C24H20N4O4 (P-1)
functional: r²SCAN+rVV10
elastic stiffness C24: 5.4 GPa
elastic stiffness C25: -0.4 GPa
elastic stiffness C26: 5.2 GPa
elastic stiffness C34: -1.9 GPa
elastic stiffness C35: -9.8 GPa
elastic stiffness C36: 3.6 GPa

Ag2 Ba8 In1 (C2/m)
functional: r²SCAN
remark: elastically unstable
elastic stiffness C44: 6.4 GPa
elastic stiffness C55: 9.5 GPa
elastic stiffness C66: -6.4 GPa
elastic stiffness C15: 0.3 GPa
elastic stiffness C25: 0.3 GPa
elastic stiffness C35: 1.0 GPa

Co2 Mg1 Nb2 (P4/mbm)
functional: r²SCAN
elastic stiffness C11: 219 GPa
elastic stiffness C12: 124 GPa
elastic stiffness C13: 91.9 GPa
elastic stiffness C33: 269 GPa
elastic stiffness C44: 66.9 GPa
elastic stiffness C66: 91.1 GPa

Ca2Pt4Al3Si (P-4m2)
functional: r²SCAN
elastic stiffness C11: 156 GPa
elastic stiffness C12: 93.0 GPa
elastic stiffness C13: 116 GPa
elastic stiffness C33: 160 GPa
elastic stiffness C44: 48.5 GPa
elastic stiffness C66: 34.4 GPa

Al4 Li9 (C2/m)
functional: r²SCAN
elastic stiffness C11: 73.1 GPa
elastic stiffness C12: -11.0 GPa
elastic stiffness C13: 14.6 GPa
elastic stiffness C22: 116 GPa
elastic stiffness C23: 17.9 GPa
elastic stiffness C33: 54.6 GPa

B6 Cr1 Ti2 (P6/mmm)
functional: r²SCAN
elastic stiffness C11: 660 GPa
elastic stiffness C12: 80.3 GPa
elastic stiffness C13: 89.1 GPa
elastic stiffness C33: 441 GPa
elastic stiffness C44: 223 GPa

CuTiPS5 (P-1)
functional: r²SCAN+rVV10
elastic stiffness C45: 0.9 GPa
elastic stiffness C46: 1.1 GPa
elastic stiffness C56: 3.8 GPa

O39 Sr16 Ti12 (P1)
functional: r²SCAN+U
elastic stiffness C44: 78.2 GPa
elastic stiffness C55: 79.0 GPa
elastic stiffness C66: 102 GPa
elastic stiffness C14: 0.5 GPa
elastic stiffness C15: -0.1 GPa
elastic stiffness C16: -0.2 GPa